Computed values

With r2SCAN meta-GGA, we obtain for IrNiMoSi2 in Pnma, No. 62 a conventional cell volume (Z = 4) of 258.2 Å³ and a volume per atom of 12.91 Å³. With r2SCAN meta-GGA, we obtain for AlLiSi2N4 in Pbca, No. 61 a cell volume V (64 atoms) of 625.9 Å³. With r2SCAN meta-GGA, we obtain for Rh5RuZr2B in I4mm, No. 107 a conventional cell volume (18 atoms) of 257.2 Å³. With r2SCAN meta-GGA, we obtain for SnCu2Zr in P63/mmc, No. 194 a unit cell volume of 134.7 Å³ and a number of formula units Z of 2. With PBEsol+D3(BJ), we obtain for CaZnSbH in R-3m a unit cell volume (hexagonal axes, Z = 6) of 470.1 Å³. With MACE-MPA-0 (machine-learned potential), we obtain for Al2Ga2NSb3 in C2, No. 5 a unit cell volume of 378.4 Å³, a number of formula units Z of 2 and a volume per atom of 23.65 Å³. With optB88-vdW, we obtain for Ga2AgPd2Y in P-3m1, No. 164 a unit cell volume of 108.5 Å³, a number of formula units Z of 1 and a volume per atom of 18.09 Å³. With r2SCAN meta-GGA, we obtain for TiY2BaO6 in Cmcm, No. 63 a cell volume of 556.4 Å³ and a number of formula units Z of 4. With GGA-PBEsol, we obtain for Ag5Au3CuSn2 in Cm a conventional cell volume of 399.8 Å³ and a number of atoms in the cell of 22. Calculations on Na3KCl4 in Pm-3m, No. 221 with PET-OMAD-S (machine-learned potential) yield a volume of the unit cell of 197.0 Å³ and a number of atoms in the cell of 8. Calculations on MoHf2O6 in C2/m, No. 12 with r2SCAN meta-GGA yield a unit cell volume (18 atoms) of 198.6 Å³. With GGA-PBEsol, we obtain for CaPbF6 in Fm-3m a conventional cell volume of 638.0 Å³ and a number of formula units Z of 4.